First-principles data

According to r2SCAN meta-GGA, Zn3P2S8 (space group P-4n2) has a unit cell volume of 558.7 Å³ and a number of formula units Z of 2.

At the HSE06 hybrid DFT level, Ca1 N1 Nb1 O2 (space group I4cm, #108) shows a unit cell volume (Z = 4) of 247.6 Å³.

According to r2SCAN+SOC, Au2 Cu1 In2 Pd1 (space group P4̄m2, #115) has a unit cell volume of 119.9 Å³ and a number of atoms in the cell of 6.

According to PET-OMAD-S (machine-learned potential), La3 Ru1 Si1 (space group Pm3̄m, #221) has a unit cell volume (5 atoms) of 151.8 Å³.

According to rev-vdW-DF2, Nb1 Se8 W3 (space group Pmm2, #25) has a unit cell volume of 250.4 Å³ and a number of atoms in the cell of 12.

At the r2SCAN+U+rVV10 level, C1 O5 Sb1 Ti1 (space group C2/m, #12) shows a volume of the unit cell of 457.6 Å³ and a number of atoms in the cell of 32.

At the PET-OMat-S (machine-learned potential) level, ErRePt4 (space group F-43m) shows a volume of the unit cell (24 atoms) of 421.9 Å³.

According to r2SCAN+rVV10, La4GeSeS2 (space group P2/m) has a volume of the conventional unit cell (8 atoms) of 219.2 Å³.